Compound  Symmetry  Case  Method  Remark  Magnetic moment per atom [μ_B/atom]
MnHgTe2  R3m  (11-20) surface, 9.1 Å film  DFT (PBEsol)  not the ground state  1.2